With PET-OMat-S (machine-learned potential), we obtain for Ag3AuTe2 (R32) an elastic constant C11 of 62.78 GPa, an elastic constant C12 of 44.06 GPa, an elastic constant C13 of 17.72 GPa, an elastic constant C33 of 46.63 GPa and an elastic constant C44 of 0.43 GPa.
Calculations on Cs-I with r2SCANh (remark: from a calculation that gave no moduli) yield an elastic constant C11 of 2.1 GPa, an elastic constant C12 of 1.8 GPa, an elastic constant C13 of 1.8 GPa, an elastic constant C33 of 2.1 GPa, an elastic constant C44 of 1.4 GPa and an elastic constant C66 of 1.4 GPa. As measured, Cs (Im-3m) has a C11 of 2.47 GPa (bcc, single crystal, 78 K), a C12 of 2.06 GPa (cubic, single crystal, 78 K) and a C44 of 1.5 GPa (bcc, 298 K).
Calculations on trigonal Ni₈AuPdSn₂ (No. 156) with MACE-MPA-0 (machine-learned potential) yield an elastic constant C11 of 239.6 GPa, an elastic constant C12 of 140.7 GPa, an elastic constant C13 of 107.7 GPa, an elastic constant C33 of 257.0 GPa and an elastic constant C44 of 14.79 GPa.
Calculations on cubic MnPt₂Sb (No. 225) with DFT (PBEsol) (remark: doubtful: the cell is unstable against strain in DFT) yield an elastic constant C11 of 139.0 GPa, an elastic constant C12 of 168.1 GPa and an elastic constant C44 of 36.10 GPa.
Calculations on cubic MnAl (No. 221) with DFT (PBEsol) (remark: doubtful: the cell is unstable against strain in DFT) yield an elastic constant C11 of 151.2 GPa, an elastic constant C12 of 174.7 GPa and an elastic constant C44 of 109.7 GPa.
Calculations on rhombohedral PbInAsSe (No. 160) (using the CdInAsSe cell parameters) with SevenNet-0 (machine-learned potential) yield an elastic constant C11 of 45.14 GPa, an elastic constant C12 of 63.53 GPa, an elastic constant C13 of 59.09 GPa, an elastic constant C33 of 55.65 GPa and an elastic constant C44 of -28.07 GPa.
Calculations on tetragonal ScMgPt₂Al (No. 119) with SevenNet-0 (machine-learned potential) yield an elastic constant C11 of 120.6 GPa, an elastic constant C12 of 136.8 GPa, an elastic constant C13 of 114.6 GPa, an elastic constant C33 of 284.6 GPa and an elastic constant C44 of -4.49 GPa.
With r2SCAN meta-GGA, we obtain for rhombohedral LaGaH₆ (No. 166) an elastic constant C11 of 148.5 GPa, an elastic constant C12 of 34.04 GPa, an elastic constant C13 of 27.98 GPa, an elastic constant C33 of 95.63 GPa and an elastic constant C44 of 1.53 GPa.